Simulation summary

r2SCAN+rVV10 gives TeS2O8 (C2/m) an electron effective mass me* at 14° from the (001) normal of 0.70 m_e, a me* at 14° from a of 0.92 m_e and a conduction-band effective mass along b of 2.6 m_e.

r2SCAN+rVV10 gives C9H17NO4 (P21) an effective mass of electrons at an angle of 18° to the crystallographic c axis of 1.1 m_e, a conduction-band effective mass 18° off the bc-plane normal of 2.6 m_e and a conduction-band effective mass along b of 5.3 m_e.